Computed values

cubic cerium disulfide (CeS$_{2}$) (Fm-3m, #225); PBEsol; unit cell volume (12 atoms): 270.2 Å³
orthorhombic Cd1 Se2 Zn1 (Pmn2$_{1}$, #31); Stillinger-Weber (force field); unit cell volume: 221.2 Å³; number of atoms in the cell: 8; volume per atom: 27.65 Å³
tetragonal Fe2 Mo1 Ni1 (I-4m2, #119); r²SCAN; cell volume V (8 atoms): 97.44 Å³
AuCu6Ga (Amm2); PET-MAD-S 1.6 (machine-learned potential); cell volume: 202.7 Å³; number of formula units Z: 2; volume per atom: 12.67 Å³
HfLiGa (P-6m2); PBE; cell volume V (Z = 1): 51.91 Å³
rhombohedral B2 K1 La1 Na2 Pd6 (R3m, #160); r²SCAN; unit cell volume (hexagonal axes, 36 atoms): 668.9 Å³
rhombohedral Co3 Cu1 Ta1 W1 (R3m, #160); PBE; volume of the conventional unit cell (hexagonal axes): 226.7 Å³; number of formula units Z: 3
trigonal Al1 N2 Sc1 (P3m1, #156); OFR2; volume of the conventional unit cell: 49.32 Å³; number of atoms in the cell: 4
beta-trigermanium tetranitride (P6$_{3}$/m, #176); HSE06; conventional cell volume: 172.1 Å³; number of atoms in the cell: 14
NaBr2 (R-3m); r²SCAN; unit cell volume (hexagonal axes, 18 atoms): 566.5 Å³
Y4Rh6PtGe6 (Im-3m); r²SCAN; volume of the conventional unit cell (34 atoms): 587.5 Å³
cubic Al1 Be1 Ir1 Zr1 (F-43m, #216); PET-OMat-S (machine-learned potential); volume of the conventional unit cell: 241.3 Å³; number of formula units Z: 4
tetragonal Cr1 Fe1 Pt6 (P4/mmm, #123); r²SCAN; cell volume V: 118.4 Å³; number of atoms in the cell: 8
monoclinic As1 P3 Se2 Te4 (Cm, #8); PET-OMAD-S+D3(BJ) (machine-learned potential); unit cell volume: 450.0 Å³; number of atoms in the cell: 20; volume per atom: 22.50 Å³
rhombohedral Cu1 Sb1 Te3 (R3m, #160); r2SCAN+D4; unit cell volume (hexagonal axes, 15 atoms): 395.9 Å³; volume per atom: 26.39 Å³
Rb3AgCl4 (Pm-3m); PBEsol; conventional cell volume (8 atoms): 247.8 Å³
LuAg2RuO4 (C2/m); PBE; volume of the conventional unit cell (Z = 2): 227.5 Å³
hexagonal tripotassium antimonide; BEEF-vdW; volume of the unit cell: 364.4 Å³; number of atoms in the cell: 8
tetragonal Cd2 Hg2 Te5 Zn1 (I-4m2, #119); HSE06+D3; cell volume V: 645.4 Å³; number of atoms in the cell: 20; volume per atom: 32.27 Å³
rhombohedral C1 Zr5 (R-3m, #166); r²SCAN; unit cell volume (hexagonal axes): 369.2 Å³; number of formula units Z: 3
tetragonal Al1 Ge1 K1 (P4/nmm, #129); PBEsol; volume of the unit cell: 150.2 Å³; number of atoms in the cell: 6
benitoite (BaTiSi$_{3}$O$_{9}$); r²SCAN; unit cell volume (Z = 2): 375.5 Å³; volume per atom: 13.41 Å³
cubic Br3 Ce3 Ga1 (Pm-3m, #221); PBE; volume of the unit cell: 218.8 Å³; number of atoms in the cell: 7
tetragonal Ba1 O6 Sr1 Zr2 (P4/mmm, #123); PET-OMAD-S (machine-learned potential); volume of the unit cell: 143.5 Å³; number of formula units Z: 1